Calculated properties

At the vdW-DF2 level, Rb₂AsOF₅ in I4mm, #107 (-1% biaxial strain parallel to (110)) shows a total energy per atom referenced to zero strain of 0.552 meV per atom and a ⟨σ_∥⟩ (tension positive) of -0.274 GPa.

According to MACE-MPA-0 (machine-learned potential), CoNiGeSi in Pm, #6 (-1% biaxial strain parallel to (001)) has a total energy per atom referenced to zero strain of 1.956 meV per atom and a ⟨σ_∥⟩ (tension positive) of -2.504 GPa.

At the HSE03 level, HfRhP in Pnma, #62 (+3% biaxial strain parallel to (001)) shows a total energy per atom referenced to zero strain of 30.57 meV per atom and a ⟨σ_∥⟩ (tension positive) of 10.40 GPa.

At the MACE-MPA-0 (machine-learned potential) level, MgAg₂MnO₄ in P2/m, #10 (-0.75% biaxial strain parallel to (001)) shows a total energy per atom referenced to zero strain of 0.981 meV per atom and a ⟨σ_∥⟩ (tension positive) of -1.713 GPa.

At the r2SCAN-L level, orthorhombic perovskite KNbO₃ ([001], [100] shear strain component = +4.5%) shows a total energy per atom referenced to zero strain of 6.758 meV per atom and a shearing stress of 3.810 GPa.

At the r²SCAN level, CaInF₆ in Fm3̄m, #225 (+3% biaxial strain parallel to (001)) (remark: doubtful) shows a total energy per atom referenced to zero strain of 12.56 meV per atom.

According to BEEF-vdW, Sn₄Si₉C in Cm, #8 (-1.6% axial strain in the [001] direction) has a total energy per atom referenced to zero strain of 2.576 meV per atom and a uniaxial stress (+ tensile, − compressive) of -2.275 GPa.

At the MACE-MPA-0 (machine-learned potential) level, TiNb₂Mo₃ in Cmm2, #35 (+2.4% biaxial strain parallel to (100)) shows a total energy per atom referenced to zero strain of 20.72 meV per atom and a ⟨σ_∥⟩ (tension positive) of 7.975 GPa.

According to PBEsol, BiNiO₃ in R3c, #161 (+2% axial strain in the [0001] direction) has a total energy per atom referenced to zero strain of 1.521 meV per atom and a uniaxial stress (+ tensile, − compressive) of 2.470 GPa.

At the MACE-MPA-0+D3(BJ) (machine-learned potential) level, orthorhombic AgCNS in Pnnm, #58 (-3% biaxial strain parallel to (001)) shows a total energy per atom referenced to zero strain of 2.926 meV per atom and a ⟨σ_∥⟩ (tension positive) of -0.733 GPa.

According to PBEsol, Mg₂SnCdSe₄ in C2/m, #12 (-1.5% biaxial strain parallel to (010)) has a total energy per atom referenced to zero strain of 3.797 meV per atom and a ⟨σ_∥⟩ (tension positive) of -1.776 GPa.

At the r²SCAN level, SrLaAsS in R3m, #160 ([112̄0], [0001] shear strain component = +1.8%) shows a total energy per atom referenced to zero strain of 1.241 meV per atom and a shearing stress of 0.760 GPa.

According to r²SCAN, La₂Pd₂O₅ in P4₂/m, #84 ([001], [110] shear strain component = +3%) has a total energy per atom referenced to zero strain of 1.927 meV per atom and a shearing stress of 1.459 GPa.

According to SevenNet-0 (machine-learned potential), GaB2N2P in I-4m2 (-1.5% biaxial strain in the (110) plane, other dimensions held) (remark: doubtful: it relaxed to a cell whose proportions differ from the given one's by over 8%) has a total energy per atom referenced to zero strain of 5.133 meV per atom and a ⟨σ_∥⟩ (tension positive) of -5.879 GPa.

At the rev-vdW-DF2 level, Au₂InGa₂ in P6₃/mmc, #194 (+3% axial strain in the [0001] direction) (remark: doubtful) shows a total energy per atom referenced to zero strain of 6.548 meV per atom.

According to MACE-MPA-0 (machine-learned potential), wurtzite ZnTe in P63mc (+2.4% shear strain between [11-20] and [0001]) has a total energy per atom referenced to zero strain of 0.956 meV per atom and a shearing stress of 0.425 GPa.

At the r²SCAN level, Hf₃Ge₃N₈ in R3̄m, #166 (-1.5% biaxial strain parallel to (112̄0)) shows a total energy per atom referenced to zero strain of 6.472 meV per atom and a ⟨σ_∥⟩ (tension positive) of -5.918 GPa.

At the PBEsol level, Cd₄HgS₄Te in Imm2, #44 (biaxially strained by +2% in the (001) plane, cell otherwise fixed) shows a total energy per atom referenced to zero strain of 7.637 meV per atom and a ⟨σ_∥⟩ (tension positive) of 2.207 GPa.

At the PBEsol level, Ag2GeTe3 in Cmc21 (-4.5% biaxial strain in the (100) plane, other dimensions held) shows a total energy per atom referenced to zero strain of 41.11 meV per atom and a ⟨σ_∥⟩ (tension positive) of -3.862 GPa.

According to PET-OMAD-S+D3(BJ) (machine-learned potential), La₂CdPtO₆ in R3̄, #148 (+1.2% axial strain in the [11̄00] direction) has a total energy per atom referenced to zero strain of 0.256 meV per atom and a uniaxial stress (+ tensile, − compressive) of 0.865 GPa.

At the PET-OMat-S+D3(BJ) (machine-learned potential) level, Sb₂SSeTe in C2/m, #12 (biaxially strained by -3% in the (100) plane, cell otherwise fixed) shows a total energy per atom referenced to zero strain of 15.51 meV per atom and a ⟨σ_∥⟩ (tension positive) of -3.260 GPa.

At the MACE-MPA-0 (machine-learned potential) level, InGa₂BSb₄ in Pm, #6 (+1% biaxial strain parallel to (001)) shows a total energy per atom referenced to zero strain of 1.539 meV per atom and a ⟨σ_∥⟩ (tension positive) of 0.869 GPa.

According to r²SCAN, Y₂O₂Se in P3̄m1, #164 (-2% axial strain in the [112̄0] direction) has a total energy per atom referenced to zero strain of 3.550 meV per atom and a uniaxial stress (+ tensile, − compressive) of -3.218 GPa.

According to PBEsol, rocksalt YN in Fm3̄m, #225 (-3% axial strain in the [001] direction) has a total energy per atom referenced to zero strain of 14.69 meV per atom and a uniaxial stress (+ tensile, − compressive) of -11.38 GPa.

At the MACE-MPA-0 (machine-learned potential) level, PdPtGe in P63mc (+2.4% biaxial strain in the (0001) plane) shows a total energy per atom referenced to zero strain of 9.768 meV per atom and a ⟨σ_∥⟩ (tension positive) of 4.029 GPa.

At the PET-OMat-S (machine-learned potential) level, TaAg₈ in I4/mmm, #139 (-1.6% biaxial strain parallel to (001)) shows a total energy per atom referenced to zero strain of 0.856 meV per atom and a ⟨σ_∥⟩ (tension positive) of -0.963 GPa.

At the MACE-MPA-0+D3(BJ) (machine-learned potential) level, MgHgZnTe₃ in Imm2, #44 ([010], [001] shear strain component = +3.6%) shows a total energy per atom referenced to zero strain of 2.753 meV per atom and a shearing stress of 0.756 GPa.

At the PBEsol level, BN in F4̄3m, #216 (-0.5% biaxial strain parallel to (111)) shows a total energy per atom referenced to zero strain of 1.026 meV per atom and a ⟨σ_∥⟩ (tension positive) of -5.436 GPa.

At the PET-MAD-S 1.6 (machine-learned potential) level, 4H-Ge in P63/mmc (+1% uniaxial strain along [0001]) shows a total energy per atom referenced to zero strain of 0.918 meV per atom and a uniaxial stress (+ tensile, − compressive) of 1.214 GPa.

According to r²SCAN, CdGa3 in Cmmm (+2% uniaxial strain along [010]) (remark: doubtful) has a total energy per atom referenced to zero strain of 0.981 meV per atom.

According to PET-MAD-S 1.6+D3(BJ) (machine-learned potential), In₄GaB₂P₇ in Imm2, #44 (+3% biaxial strain parallel to (010)) has a total energy per atom referenced to zero strain of 16.66 meV per atom and a ⟨σ_∥⟩ (tension positive) of 4.282 GPa.

According to PBEsol, Cd₂HgZnTe₄ in P3m1, #156 ([0001], [112̄0] shear strain component = +4.5%) has a total energy per atom referenced to zero strain of 2.605 meV per atom and a shearing stress of 0.568 GPa.